Crystal & Space group & Functional & Result \\
\hline
Pt$_{6}$GaAs & P4/mmm & PET-OMAD-S (machine-learned potential) & unit cell volume 120.2 Å³; number of atoms in the cell 8 \\
PbB$_{2}$SnO$_{6}$ & R$\bar{3}$ & MACE-MPA-0 (machine-learned potential) & unit cell volume (hexagonal axes, Z = 3) 376.5 Å³ \\
Ag$_{3}$B & P6$_{3}$22 & vdW-DF-cx & unit cell volume 120.4 Å³; number of atoms in the cell 8 \\
Zr2Ni2AlSb & I-42d & PET-OMat-S (machine-learned potential) & unit cell volume 441.2 Å³; number of formula units Z 4 \\